First-principles data

[hybrid DFT (HSE06)] EuNiAtO₆ in #149: theoretical least direct gap = 2.05 eV